{"compound": "CaMg₂MoN₄", "space_group": "Pmn2₁, orthorhombic", "method": "r²SCAN", "ε(0)": 10}
{"compound": "inverse perovskite Ba₃GeO", "space_group": "Pnma, orthorhombic", "method": "r2SCAN+rVV10", "G-modulus [GPa]": 23.1, "modulus of elasticity [GPa]": 58.6, "negative ratio of transverse to axial strain": 0.27, "density [g/cm3]": 5.45, "bulk modulus B [GPa]": 42.3, "universal elastic anisotropy index": 0.04}
{"compound": "ordered CdMn₂Se₀.₇₅S₂.₂₅", "space_group": "P-4m2, tetragonal", "method": "HSE", "theoretical energy gap [eV]": 2.1}
{"compound": "PtNi₂Ga₃", "space_group": "P4/mmm, tetragonal", "method": "GGA-PBEsol", "V/N [Å³ per atom]": 13}
{"compound": "LaAu₂AgAl₂", "space_group": "P-3m1, trigonal", "method": "SevenNet-l3i5 (machine-learned potential)", "lowest optical phonon frequency at Γ (imaginary shown as negative) [cm-1]": 57.51}
{"compound": "P63/mmc Ti3Al(0001) on Fm-3m BaTe(100)", "method": "r2SCAN+rVV10", "remark": "this method failed a lab check: work of separation", "ideal work of separation [J m-2]": 1.21}
{"compound": "Ti₄SbAsN₂", "space_group": "P-6m2, hexagonal", "method": "r²SCAN", "ΔHf [eV/atom]": -1.3}
{"compound": "ZrSnS3", "space_group": "Pnma", "method": "r2SCAN+rVV10", "average frequency weighted by the Zr partial VDOS [cm-1]": 153, "average frequency weighted by the Sn partial VDOS [cm-1]": 89, "average frequency weighted by the S partial VDOS [cm-1]": 239}
{"compound": "rhombohedral B₄C", "system": "evaluated at temperature T = 600 K", "method": "r²SCAN", "ω at 50% κph accumulation [cm-1]": 203, "ω at 90% κph accumulation [cm-1]": 456}
{"compound": "YCoGa", "space_group": "C2/m", "method": "r²SCAN", "average spin moment ms per Co site including the moments it induces [μ_B]": 0.93}
{"compound": "Al3BN2P2", "space_group": "P-4m2", "method": "GGA-PBEsol", "remark": "doubtful: the gap is so narrow that the bands may be inverted", "orientationally averaged effective hole mass (harmonic average) [m0]": 0.422}
{"compound": "ordered FeGa₀.₅Al₀.₅", "space_group": "Pmmm, orthorhombic", "method": "PBEsol+DMFT at 600 K with a fixed double counting", "proportion of states on the magnetic ions at the poorer edge of the DMFT band gap, defined as 0 if the gap is absent or set by a broad band [%]": 0.00}
{"compound": "AgMg₃(CO₃)₄", "space_group": "C2, monoclinic", "method": "r²SCAN", "V/N [Å³ per atom]": 10}
{"compound": "ZnSn(Sb₁₋ₓPₓ)₂ (x = 0.75)", "space_group": "I-42d, tetragonal", "system": "random solid solution", "method": "HSE", "Ec(k) − E_VBM at zone-boundary k = (0.5, 0.5, 0) [eV]": 1.38, "Ec(k) − E_VBM at zone-boundary k = (0, 0, 1) [eV]": 1.60, "energy of the lowest conduction band near the k-point (0, 0, 0.69) above the valence-band top [eV]": 1.60}
{"compound": "BaZrF₆", "space_group": "Cmme, orthorhombic", "system": "(110) facet, d_slab = 9.5 Å", "method": "r²SCAN", "theoretical energy gap [eV]": 7.0}
{"compound": "CaCdBr₂", "space_group": "R-3m, rhombohedral", "method": "LDA", "c44 [GPa]": -1.21}
{"compound": "WOI₃", "space_group": "P4₂/mnm, tetragonal", "method": "r2SCAN+U+rVV10", "root-mean-square displacement of W along one axis at 298 K [Å]": 0.099, "root-mean-square displacement of O along one axis at 298 K [Å]": 0.107, "root-mean-square displacement of I along one axis at 298 K [Å]": 0.124}
{"compound": "La₄As₂O₃S₆", "space_group": "Iba2, orthorhombic", "method": "r²SCAN", "As–S nearest-neighbor distance [Å]": 2.24, "La–O nearest-neighbor distance [Å]": 2.32}
{"compound": "Nb₄CuGa", "space_group": "I422, tetragonal", "method": "r2SCAN-L", "ΔHf [eV/atom]": -0.1}
{"compound": "NbV₃Cr₄Al₄", "space_group": "P4mm, tetragonal", "method": "r2SCAN+DMFT at 600 K with a fixed double counting", "proportion of states on the magnetic ions at the poorer edge of the DMFT band gap, defined as 0 if the gap is absent or set by a broad band [%]": 0.00}
{"compound": "V₄Mn₃Ir", "space_group": "Pmmm, orthorhombic", "method": "r²SCAN", "V–Mn nearest-neighbor distance [Å]": 2.59, "V–Ir nearest-neighbor distance [Å]": 2.61}
{"compound": "Y₂Ge₂Bi", "space_group": "P4/mbm, tetragonal", "method": "r²SCAN", "Fermi-level DOS projected onto Y 4d orbitals (per eV per Y atom)": 0.57, "Fermi-level DOS projected onto Ge 4s orbitals (per eV per Ge atom)": 0.048, "Fermi-level DOS projected onto Ge 4p orbitals (per eV per Ge atom)": 0.28, "Fermi-level DOS projected onto Bi 6s orbitals (per eV per Bi atom)": 0.026, "Fermi-level DOS projected onto Bi 6p orbitals (per eV per Bi atom)": 0.43}
{"compound": "Ca3Cu2Al7", "space_group": "R-3m", "method": "Meep, on r2SCAN", "wire-grid PER at 365 nm [dB]": 28.0, "365 nm transmittance as a wire-grid polarizer [%]": 69}
{"compound": "ZrFe2B2", "space_group": "I4/mmm", "method": "r²SCAN", "B–B nearest-neighbor distance [Å]": 1.80, "Fe–B nearest-neighbor distance [Å]": 2.21, "Zr–B nearest-neighbor distance [Å]": 2.56}
{"compound": "ordered CaIrIn₀.₅Ga₁.₅", "space_group": "Cm, monoclinic", "method": "r²SCAN", "ΔHf [eV/atom]": -0.6}
{"compound": "filled skutterudite BaOs₄Sb₁₂", "method": "r²SCAN", "DOS at EF [per eV per atom]": 0.75}
{"compound": "Pm2Cl3", "space_group": "C2/m", "method": "HSE", "remark": "4f levels left out", "theoretical energy gap [eV]": 1.1}
{"compound": "Imma SiB₃(110)/P-4m2 InGaP₂(100) [zincblende (110)] heterostructure", "method": "r2SCAN+rVV10 with HSE06 band edges", "valence band offset Ev(SiB₃) − Ev(InGaP₂) [eV]": -0.37, "conduction band offset Ec(SiB₃) − Ec(InGaP₂) [eV]": 0.04}
{"compound": "MnSe", "space_group": "P4/nmm", "method": "r2SCAN+rVV10", "me* [m0]": 1.20}
{"compound": "filled beta-Mn-type Mo₃Rh₂N", "method": "r²SCAN", "Bader partial charge averaged over Mo sites [e]": 0.93, "Bader partial charge averaged over Rh sites [e]": -0.63, "Bader partial charge averaged over N sites [e]": -1.51}
{"compound": "AgCrZrSe4", "space_group": "Imma", "method": "r²SCAN", "m*h,b [m0]": 0.45, "m*h,∥c [m0]": 0.67, "a-axis hole mass mh,a [m0]": 0.88}
{"compound": "La₂ZrO₅", "space_group": "Pnma, orthorhombic", "system": "electrons in the conduction band", "method": "r2SCAN+SOC", "maximum power factor divided by relaxation time at 300 K [×10¹⁰ W/(m K² s)]": 12, "maximum power factor divided by relaxation time at 600 K [×10¹⁰ W/(m K² s)]": 21, "maximum power factor divided by relaxation time at 900 K [×10¹⁰ W/(m K² s)]": 24}